## LaGaTiO5 (C2/c), negative charge carriers (e⁻)
r²SCAN + spin-orbit coupling results
maximum power factor divided by relaxation time at 300 K: 20 ×10¹⁰ W/(m K² s)
maximum power factor divided by relaxation time at 600 K: 41 ×10¹⁰ W/(m K² s)
maximum power factor divided by relaxation time at 900 K: 50 ×10¹⁰ W/(m K² s)

## Sc4CoNi2Rh (R-3m)
DFT (r2SCAN) results
main component V_zz of the EFG tensor at Co: 0.49 ×10²¹ V/m²
asymmetry parameter of the electric field gradient at Co: 0.00
modulus of the cobalt nuclear quadrupole coupling e²Qq/h: 4.94 MHz
highest pure quadrupole resonance frequency of cobalt: 1.06 MHz
main component V_zz of the EFG tensor at Ni: 0.03 ×10²¹ V/m²
main component V_zz of the EFG tensor at Rh: -0.91 ×10²¹ V/m²

## ZnInAl (P2_1/m)
DFT (r2SCAN) results
σ_abs/V for a small spherical nanoparticle in water at λ = 400–700 nm: 5.6 μm²/μm³
σ_abs/V for a small spherical nanoparticle in water at λ = 700–1350 nm: 2.0 μm²/μm³

## Na2PbPuF8 (Pmmm)
DFT (r2SCAN) results
hole effective mass along the a axis: 1.5 m_e
hole effective mass along the b axis: 3.6 m_e

## ordered CaSn0.5Ge0.5 (Amm2), Mössbauer hyperfine parameters of 119Sn
DFT (r2SCAN) results
Sn Mössbauer isomer shift with respect to CaSnO3 or SnO2: 1.92 mm/s
electric quadrupole splitting at the tin nucleus: 1.65 mm/s
main component V_zz of the EFG tensor at Sn: -19.0 ×10²¹ V/m²
asymmetry parameter of the electric field gradient at Sn: 0.56

## TiVFe4Si2 (P4/mmm), double counting: fixed, bands: r2scan, kelvin: 600
r²SCAN+DMFT at 600 K with a fixed double counting results
remark: with mostly assumed scattering
paramagnetic DMFT electronic thermal conductivity at 600 K: 6.7 W/m·K

## MnRh6Ga5 (Cmmm)
DFT (r2SCAN) results
worst-axis ρ_0λ: 27.0 ×10⁻¹⁶ Ω m²
degree of transport spin polarisation: 23 %

## SrNb4O6 (P4/mmm)
DFT (r2SCAN) results
ratio of the second-largest to the largest principal plasma energy: 1
solar absorption efficiency of a flat surface: 55 %
light transmittance τ_v of a layer of thickness 10 nm under daylight illumination: 40 %
−Re(ε)/Im(ε) at a wavelength of 633 nm: 0.00
power reflection coefficient at 633 nm: 43 %
absolute reflectance anisotropy between polarizations at 633 nm: 17 points

## Tl2CaO2 (R-3m), at a temperature of 300 K
r²SCAN+rVV10 results
median free path ℓ of the phonons that carry heat: 9.5 nm
median group speed of heat-conducting phonon modes: 1.8 km/s
median τ_ph (heat carriers): 7.8 ps

## ZrO(SO4) (Pnma)
r²SCAN shifted to the HSE06 gap results
n_a(589 nm): 1.65
index of refraction along b at a wavelength of 589 nm: 1.73
refractive index n_c at 589 nm: 1.68

## K3NpSn2Se6 (C2/m)
r²SCAN+rVV10 results
density of states at the Fermi level with spin-orbit coupling: 0.31 per eV per atom

## K2AgI3 (Pnma)
r²SCAN+rVV10 results
K_0: 16 GPa